Calculated properties

## Al₂ZnMgGeTe₃ (space group Pc, monoclinic)
DD-r2SCANH with spin-orbit coupling results
bandgap difference (lowest direct − fundamental, DD-r2SCANH): 0.01 eV

## Li11ZrAs5 (space group Cm)
DD-r2SCANH with spin-orbit coupling results
bandgap difference (lowest direct − fundamental, DD-r2SCANH): 0.32 eV

## ordered Mg₀.₇₅Zn₀.₂₅O (space group Pm-3m, cubic)
DD-r2SCANH with spin-orbit coupling results
bandgap difference (lowest direct − fundamental, DD-r2SCANH): 1.09 eV

## AcNaCs₂H₆ (space group Fm-3m, cubic)
DD-r2SCANH with spin-orbit coupling results
bandgap difference (lowest direct − fundamental, DD-r2SCANH): 0.31 eV

## cristobalite-type BPO4 (space group I-4)
DD-r2SCANH results
bandgap difference (lowest direct − fundamental, DD-r2SCANH): 0.34 eV

## Be₂Si₂C₃ (space group P4₂/nmc, tetragonal)
DD-r2SCANH results
bandgap difference (lowest direct − fundamental, DD-r2SCANH): 0.15 eV